Computed values

| Crystal | Symmetry | observed | Theory | Remark | Energy of formation [eV per atom] |
|---|---|---|---|---|---|
| CuCdAl$_{3}$Sb$_{2}$Te$_{3}$ | Imm2, orthorhombic | - | r2SCAN+rVV10 | - | -0.31 |
| La$_{2}$PdAuO$_{6}$ | R$\bar{3}$, rhombohedral | - | SevenNet-l3i5 (machine-learned potential) | - | -1.79 |
| La$_{2}$Bi | I4/mmm, tetragonal | - | r2SCAN+rVV10 | - | -0.93 |
| RbAu(OH)$_{4}$ | C2/m, monoclinic | - | r2SCAN+rVV10 | - | -1.05 |
| Li$_{2}$Cu$_{2}$MgSi$_{4}$O$_{12}$ | P$\bar{1}$, triclinic | - | r2SCAN+U | - | -2.59 |
| TiNiP | P6$_{3}$/mmc, hexagonal | - | SCAN | - | -1.00 |
| Rb$_{2}$CO$_{3}$ | P2$_{1}$/c, monoclinic | formation enthalpy -1136 kJ/mol, or -1.9623 eV/atom (298 K) | DFT-r2SCAN | - | -1.89 |
| Ta3NbN4O4 | P1 | - | optPBE-vdW | - | -2.08 |
| Ce$_{3}$Rh$_{2}$ | R$\bar{3}$, rhombohedral | - | DFT-r2SCAN | - | -0.63 |
| CsEuInTe$_{3}$ | Cmcm, orthorhombic | - | r2SCAN+rVV10 | - | -1.24 |
| ordered In$_{0.75}$Al$_{0.25}$As$_{0.5}$Sb$_{0.5}$ | Cmm2, orthorhombic | - | mBEEF | - | -0.28 |
| AgBGeO4 | I-4 | - | DFT (LDA) | doubtful: it includes the strain energy of another functional's geometry | -1.78 |
| Ba$_{2}$NiSb$_{2}$ | Ibam, orthorhombic | - | r2SCAN+rVV10 | - | -0.87 |
| GdFe$_{3}$(BO$_{3}$)$_{4}$ | R32, rhombohedral | - | DFT-HSE06 | - | -2.39 |
| Sc$_{2}$AlF$_{9}$ | P$\bar{3}$m1, trigonal | - | DFT-r2SCAN | - | -4.12 |
| CsMgBeI$_{5}$ | P1, triclinic | - | DFT-HSE06 | - | -1.21 |
| C$_{10}$H$_{12}$N$_{2}$O$_{5}$S | P2$_{1}$, monoclinic | - | r2SCAN+rVV10 | - | -0.40 |
| Ti$_{4}$Os$_{3}$Be | Im$\bar{3}$m, cubic | - | DFT-r2SCAN | - | -0.66 |
| Pt3SiGe4 | R3m | - | PET-OMAD-S (machine-learned potential) | - | -0.08 |
| Sc5HfN4 | C2/m | - | DFT-r2SCAN | - | -1.71 |
| Sc5Co2Zn | I4/mcm | - | DFT-r2SCAN | - | -0.19 |
| Ba$_{2}$SrIn$_{2}$P$_{4}$ | C2/m, monoclinic | - | DFT-HSE06 | - | -0.92 |
| Zr$_{4}$CuInC$_{2}$ | P$\bar{6}$m2, hexagonal | - | DFT-r2SCAN | - | -0.63 |
| KCu3O4 | Cmmm | - | DFT-r2SCAN | - | -0.90 |